Computed values

Task: estimate the DFT-r2SCAN result for LiAgIn2 (Fm-3m).
Answer: unit cell volume (16 atoms) 316.0 Å³ and volume per atom 19.75 Å³

Task: estimate the PET-OMat-S (machine-learned potential) result for Ca2CdNi2 (Immm).
Answer: volume of the unit cell 208.6 Å³, number of atoms in the cell 10 and volume per atom 20.86 Å³

Task: estimate the r2SCAN+rVV10 result for LiIn3Bi (Cm).
Answer: unit cell volume (Z = 2) 257.0 Å³

Task: estimate the DFT-r2SCAN result for In2ZrI6 (P21/c).
Answer: unit cell volume (18 atoms) 748.6 Å³ and volume per atom 41.59 Å³

Task: estimate the SCAN result for LiSrHfNbO6 (F-43m).
Answer: unit cell volume (40 atoms) 517.6 Å³ and volume per atom 12.94 Å³

Task: estimate the PET-OMat-S+D3(BJ) (machine-learned potential) result for HfSnS4 (P-3m1).
Answer: cell volume V (6 atoms) 132.4 Å³

Q: What does DFT-PBEsol give for Sn4OF6 (P212121)?
A: The unit cell volume (44 atoms) is 853.6 Å³.

Q: What does PET-MAD-S 1.6+D3(BJ) (machine-learned potential) give for In2H2FBr3 (P3m1)?
A: The cell volume V is 145.9 Å³ and the number of atoms in the cell is 8.

Q: What does LDA+U give for Ruddlesden-Popper strontium orthotitanate?
A: The cell volume V is 182.3 Å³ and the number of formula units Z is 2.

Q: What does PET-OMat-S (machine-learned potential) give for CoCu3In4 (P3m1)?
A: The unit cell volume (Z = 1) is 150.5 Å³ and the volume per atom is 18.81 Å³.

Task: estimate the PET-MAD-S 1.6 (machine-learned potential) result for Pd (palladium) (Cmcm).
Answer: volume of the conventional unit cell 119.5 Å³ and number of atoms in the cell 8

Q: What does vdW-DF-C09 give for TaW2 (Fmmm)?
A: The cell volume is 196.2 Å³ and the number of atoms in the cell is 12.

Q: What does DFT-r2SCAN give for Zn6P5 (R-3c)?
A: The unit-cell volume (hexagonal axes, 66 atoms) is 1131 Å³.

Q: What does SevenNet-0 (machine-learned potential) give for Sn3GeF8 (C2)?
A: The unit cell volume is 456.3 Å³, the number of formula units Z is 2 and the volume per atom is 19.01 Å³.

Q: What does SevenNet-l3i5 (machine-learned potential) give for YPbO2Cl (I4mm)?
A: The volume of the conventional unit cell (Z = 2) is 207.6 Å³ and the volume per atom is 20.76 Å³.

Task: estimate the DFT-r2SCAN result for Ca2NiAg (Imma).
Answer: volume of the conventional unit cell (Z = 4) 389.3 Å³

Task: estimate the DFT-r2SCAN result for HfWMn4 (F-43m).
Answer: unit cell volume 309.4 Å³ and number of atoms in the cell 24

Task: estimate the DFT-PBEsol result for ordered Ge0.5SiSn0.5C (P3m1).
Answer: unit cell volume 92.02 Å³ and number of atoms in the cell 6

Q: What does SCAN give for RhCuAl (Fmmm)?
A: The unit cell volume (Z = 8) is 321.6 Å³.

Task: estimate the r2SCAN+rVV10 result for NaLiSnBr4 (Imma).
Answer: cell volume V (Z = 4) 823.8 Å³

Task: estimate the MACE-MPA-0 (machine-learned potential) result for Cu2HgSnO4 (I-42m) (remark: doubtful: it relaxed to a cell whose proportions differ from the given one's by over 8%).
Answer: unit cell volume 227.6 Å³ and number of formula units Z 2

Q: What does MACE-MPA-0 (machine-learned potential) give for SrMg2P2 (P-3m1)?
A: The volume of the unit cell is 115.1 Å³ and the number of atoms in the cell is 5.

Q: What does r2SCAN+rVV10 give for BiRuSe (P21/c)?
A: The conventional cell volume (12 atoms) is 251.4 Å³ and the volume per atom is 20.95 Å³.

Q: What does optB88-vdW give for NbRuIrCo (Pmmm)?
A: The unit cell volume is 56.29 Å³ and the number of formula units Z is 1.

Q: What does DFT-PBE give for TaV3 (Fm-3m)?
A: The unit cell volume is 235.8 Å³ and the number of formula units Z is 4.

Task: estimate the r2SCAN+rVV10 result for PbUBr (P4/nmm).
Answer: unit cell volume 173.4 Å³ and number of formula units Z 2

Q: What does r2SCAN+D4 give for paraelectric antimony sulfoiodide?
A: The unit cell volume is 367.6 Å³ and the number of formula units Z is 4.

Q: What does DFT-r2SCAN give for YNiGa2 (Cmcm)?
A: The cell volume V is 274.1 Å³ and the number of formula units Z is 4.

Q: What does DFT-r2SCAN give for Sr3Ru3O13 (P-1)?
A: The cell volume (38 atoms) is 573.0 Å³ and the volume per atom is 15.08 Å³.

Q: What does rev-vdW-DF2 give for KYSeTe (R3m)?
A: The unit cell volume (hexagonal axes, Z = 3) is 379.3 Å³.

Task: estimate the PET-OMat-S (machine-learned potential) result for NbWV2O8 (P2/m) (remark: doubtful: it relaxed to a cell whose proportions differ from the given one's by over 8%).
Answer: conventional cell volume (Z = 1) 138.4 Å³

Task: estimate the DFT-r2SCAN result for ZrSn3O8 (P2).
Answer: cell volume (Z = 1) 144.5 Å³ and volume per atom 12.04 Å³